Simulation summary

We ran r²SCAN+rVV10 on Zn2Al3Sb3Te2 (C2) and found that its total magnetization is 0.00 μB per formula unit.
We ran DFT (r2SCAN) on O2 Ti3 (Amm2) and found that its total magnetization is 0.00 μB per formula unit.
When F3 Fe1 Li1 (P-1) is calculated with DFT (PBE), the total magnetization is 0.00 μB per formula unit.
We ran r²SCAN+rVV10 on HgInPSe (R3m) and found that its total magnetization is 0.00 μB per formula unit.
We ran r²SCAN+rVV10 on Ag1 Br2 Cu1 (I-42d) and found that its total magnetization is 0.00 μB per formula unit.
We ran hybrid DFT (HSE06) on Fe2Co5Ni5 (C2/m) and found that its total magnetization is 19.78 μB per formula unit.
We ran r²SCAN+rVV10 on Gd3 Pd4 Si4 (Immm) and found that its total magnetization is 0.00 μB per formula unit.
When Li1 Na3 Pu2 S6 (C2/m) is calculated with DFT (r2SCAN), the total magnetization is 8.00 μB per formula unit.